Simulation summary

* Mn2GeSe4 (Cmmm), on the lattice of Mn2SnSe4: MACE-MPA-0 (machine-learned potential) lowest optical phonon at the zone centre (negative if imaginary) 54.85 cm⁻¹
* Ca3Al2O6 (P21): HSE06 calculated band gap 5.77 eV
* Ca2LaIrO6 (P21/c): r²SCAN electrons per atom (filled shells, O 2p) 5.0, band centre from the Fermi level (filled shells, O 2p) -3.45 eV
* Mg5Ir6Sn (Cmmm), 193Ir Mössbauer spectrum: r²SCAN mean isomer shift against Ir metal -0.56 mm/s
* Zr3Zn3C (Fd-3m): r²SCAN phonon energy below which half of the resistivity at 77 K lies 16 meV
* AgPuSnCl6 (P-31c): r2SCAN+U site moments (Pu) 4.73 μB
* GdAlO3 (R-3c), (10-14) surface, ending in O over GdAlO, from the bulk band edges: HSE06 surface ionization energy 7.87 eV
* AgIn(SO4)2 (C2/m), holes: r2SCAN+SOC (remark: The holes are so heavy that they may hop rather than move in bands, which the calculation assumes) Seebeck coefficient at 300 K (doping 1e+18 per cm³) 783 μV/K, Seebeck coefficient at 300 K (doping 1e+19 per cm³) 585 μV/K, Seebeck coefficient at 300 K (doping 1e+20 per cm³) 386 μV/K, Seebeck coefficient at 300 K (doping 1e+21 per cm³) 186 μV/K
* LiGe(116) surface (I41/amd): r²SCAN work function 3.83 eV
* KCdPuBr6 (P-31c): r2SCAN+rVV10 distance to the next valence band of its spin 0.00 eV, distance to the valence top of the other spin 1.73 eV
* C28H24N2O4S2 (P-1): r2SCAN+rVV10 shifted to the HSE06 gap onset of direct absorption at 1 per μm 3.45 eV, calculated onset above band gap 0.00 eV, onset of direct absorption at 10 per μm 3.45 eV, direct absorption at 589 nm 0.00 per μm, efficiency of an ideal solar cell 0.5 μm thick by direct absorption 1.4 %
* MgCo3P8O24 (C2): HSE06 sizes of the largest moments within atomic spheres (Co) 2.65 μB
* Cu2SiSe3 (Cc): ensemble Monte Carlo (on r2SCAN's valleys corrected by HSE06) (remark: with imaginary phonons left out) mean velocity of electrons over their first 50 nm at 20 kV/cm 1.64 10⁷ cm/s, drift velocity of electrons at 20 kV/cm 1.212 10⁷ cm/s
* Li4Sc3PuS8 (R-3m): r²SCAN electron effective mass 0.76 electron masses
* Sc2Pd8Te (P4/mmm), Y incorporated on the Sc sublattice (Y(Sc)), 1-in-6 replacement: r2SCAN+SOC (remark: doubtful: it includes the strain energy of another functional's geometry) substitution energy 0.08 eV
* Ta4GeSiC2 (P-6m2): r²SCAN shear modulus 116 GPa, Young's modulus 298 GPa, Poisson ratio 0.28, density 12.6 g/cm³, hydrostatic bulk modulus 229 GPa, universal anisotropy index 1.2
* Ba2YScS5 (Cmc21), electrons: HSE06+SOC Seebeck coefficient at 300 K (doping 1e+18 per cm³) -420 μV/K, Seebeck coefficient at 300 K (doping 1e+19 per cm³) -228 μV/K, Seebeck coefficient at 300 K (doping 1e+20 per cm³) -78 μV/K
* Ni15O28 (P-1): r2SCAN+U energy above hull 139 meV/atom, density 4.89 g/cm³
* Ba4Ir3O10 (P21/c): HSE06 calculated least direct gap 0.74 eV
* Eu2H3F (P-3m1): r²SCAN lowest optical phonon at the zone centre (negative if imaginary) 78.96 cm⁻¹
* Sr2CoRhIn4 (Amm2): r²SCAN shear modulus 26.2 GPa, Young's modulus 66.4 GPa, Poisson ratio 0.27, density 6.78 g/cm³, hydrostatic bulk modulus 45.5 GPa, universal anisotropy index 1.1
* LaYV2O8 (I-4), (100) plane strained biaxially by -3%: HSE06 calculated band gap 4.31 eV
* Cs4HI2Br (P2/m): r2SCAN+rVV10 field gradient Vzz (H) -0.013 ×10²¹ V/m², field gradient's asymmetry (H) 0.26, quadrupole coupling size (H) 0.0009 MHz, highest NQR line (H) 0.0007 MHz, field gradient Vzz (Br) -1.35 ×10²¹ V/m², field gradient's asymmetry (Br) 0.52
* ordered ZnTe0.875Se0.125 (P-42m): an independent-particle absorption spectrum (r2SCAN, shifted to HSE06's gap) calculated height of the onset of absorption above the band gap 0.04 eV
* YAg4Au (F-43m): r²SCAN states at the Fermi level 0.52 per eV per atom
* BaCl2·H2O (Pnma), H monovacancy (V(H)), multiplicity 4, Wyckoff letter c, fractional position 0.08, 0.25, 0.66: r2SCAN with HSE06 band edges transition level above valence band (+1/0) 1.28 eV, transition level below conduction band (+1/0) 5.33 eV, transition level above valence band (0/-1) 1.87 eV, transition level below conduction band (0/-1) 4.74 eV
* Sc2TiZnO (P4/mmm): r²SCAN mean Bader charge (Sc) 1.38 e, mean Bader charge (Ti) 0.87 e, mean Bader charge (Zn) -2.03 e, mean Bader charge (O) -1.60 e
* Ta3AlC2 (P63/mmc), Ta 4f core level, reference: tantalum, in space group 229: r²SCAN binding energy from the Fermi level 23.14 eV, binding energy shift 1.54 eV, initial state part of the shift 1.33 eV, screening part of the shift 0.21 eV
* TlCuPaSe3 (Cmcm): r2SCAN+rVV10 formation energy -1.05 eV per atom
* Cu3SbSe4 (I-42m): r²SCAN mean Bader basin volume (Cu) 15.1 Å³, mean Bader basin volume (Sb) 24.5 Å³, mean Bader basin volume (Se) 27.8 Å³
* Sc3InO (Pm-3m): r²SCAN superconducting gap 0.020 meV, London penetration depth 67 nm, coherence length 2600 nm, Sommerfeld coefficient with phonon enhancement 10 mJ/(K² mol of formula units), states of both spins at Fermi level 0.66 per eV per atom, plasma energy 3.4 eV
* Ca2Ir2O7 (Fd-3m): r²SCAN site moments (Ir) 0.19 μB